Calculated properties

When Ba₃O₂ (P4/nmm) is calculated with r2SCAN+rVV10, the atomic volume is 27 Å3/atom.
We ran r2SCAN+rVV10 on PdScGe (P6̄2m) and found that its ωp,mid/ωp,max (principal values) is 0.65, its solar absorptivity of a planar surface is 50 %, its visible light transmittance of a film 10 nm thick is 30 %, its plasmonic quality factor −ε1/ε2 at 633 nm is 0.00, its 633 nm reflectivity is 48 % and its polarization contrast in reflectance at 633 nm is 6 points.
When ErPt2Sn (P63/mmc) is calculated with r2SCAN, the bare intraband plasma frequency ħω_p is 4.85 eV, the minimum principal-axis bare plasma energy ħω_p,min is 3.21 eV, the lowest plasmon energy ħω_pl is 13.71 eV, the plasmonic quality factor −ε1/ε2 at 633 nm is 0.33, the solar energy absorption of an opaque layer is 43 % and the T_lum (film thickness 10 nm) is 43 %.
We ran HSE06 on V_O-mediated Cl_O diffusion in α-quartz GeO₂ (P3₁21) (q = +1) and found that its migration barrier Em in the [0 0 1] direction is 3.80 eV and its highest solute-jump saddle-point energy Esp is 3.80 eV.
When GaTlRb₂F₆ (Fm3̄m) is calculated with r2SCAN, the Vzz(Rb) is 0.00 ×10²¹ V/m², the Vzz(Tl) is 0.00 ×10²¹ V/m², the Vzz(Ga) is 0.00 ×10²¹ V/m², the Vzz(F) is 8.25 ×10²¹ V/m² and the quadrupole asymmetry parameter for fluorine is 0.00.
We ran r2SCAN on ZrPt₂Ba₃O₉ (P6₃/mmc) and found that its mass per unit volume is 8.02 g/cm3.
We ran r2SCAN+SOC on negative charge carriers (e⁻) in β-Cd₃TeO₆ and found that its (S²σ/τ)_max at T = 300 K is 2.0 ×10¹⁰ W/(m K² s), its (S²σ/τ)_max at T = 600 K is 5.6 ×10¹⁰ W/(m K² s) and its (S²σ/τ)_max at T = 900 K is 10 ×10¹⁰ W/(m K² s).
When tetradymite-type Sb₂Te₂Se is calculated with r2SCAN+rVV10, the average linear CTE at 100 K is 13.9 10⁻⁶/K, the average linear CTE at 200 K is 15.3 10⁻⁶/K, the average linear CTE at 300 K is 15.6 10⁻⁶/K, the average linear CTE at 400 K is 15.6 10⁻⁶/K, the average linear CTE at 500 K is 15.7 10⁻⁶/K and the average linear CTE at 700 K is 15.7 10⁻⁶/K.
We ran HSE06 on the (100) face of InCuPd₂ (I4/mmm) (10.1-Å-thick slab) and found that its computed band gap is 0.0 eV.
When AuRb₄I₂Cl (P2/m) is calculated with PBEsol+D3, the computed band gap is 3.4 eV.
When V₂SiO₄ (Imma) is calculated with HSE06, the computed direct gap Eg^dir is 3.08 eV.
When Hf3Re2Zn (P4/mmm) is calculated with r2SCAN, the DOS at EF is 0.58 per eV per atom.
When Fe₂Se (Cmcm) is calculated with r2SCAN+rVV10, the nearest-neighbour Fe–Se distance is 2.39 Å and the closest Fe–Fe contact distance is 2.46 Å.
When Pt₂ZrS₂Te₄ (P3m1) is calculated with optB88-vdW, the electronic DOS in a window of about ±0.2 eV centered on the Fermi energy is 0.442 states/eV per atom.
When WTa₃B₃ (R3m) (+1.5% uniaxial deformation along [0001]) is calculated with r2SCAN, the average transverse strain is -0.471 %.
We ran r2SCAN+rVV10 on tungsten disulfide/molybdenum sulfide selenide bilayer and found that its E_bind is 17.69 meV Å⁻², its d_interlayer is 3.386 Å and its interface dipole is -0.031 eV.